Formula	Space group	Theory	Result
YAl2Ga6	#191	PBEsol	cell volume (9 atoms) 162.1 Å³
K4CdP2	#166	r2SCAN+D3(BJ)-ATM	conventional cell volume (hexagonal axes) 740.9 Å³; number of atoms in the cell 21; volume per atom 35.28 Å³
Zr2Nb	Cmcm	HSE06	volume of the unit cell 256.7 Å³; number of atoms in the cell 12
zinc-blende GaAs	F-43m	r2SCAN+SOC	volume of the conventional unit cell 182.0 Å³; number of atoms in the cell 8
Cu3As2	#12	r2SCAN+rVV10	unit cell volume 2522 Å³; number of atoms in the cell 160
MgCu2SiSe4	#121	PET-OMat-S (machine-learned potential)	volume of the unit cell 359.6 Å³; number of atoms in the cell 16
BaMg2(AsO4)2	#148	r2SCAN	conventional cell volume (hexagonal axes) 507.8 Å³; number of formula units Z 3
Cd5Se3Te2	Imm2	PBE	unit-cell volume 645.0 Å³; number of formula units Z 2; volume per atom 32.25 Å³
GaAlNP	#156	PET-MAD-S 1.6 (machine-learned potential)	cell volume V 60.10 Å³; number of atoms in the cell 4; volume per atom 15.02 Å³
trirutile zinc tantalate	-	HSE06	unit-cell volume 207.3 Å³; number of formula units Z 2
Ga2AlBN4	#6	PBE	unit-cell volume (8 atoms) 79.41 Å³
WMoS4	#51	PBE+D3(BJ)	volume of the unit cell 208.1 Å³; number of formula units Z 2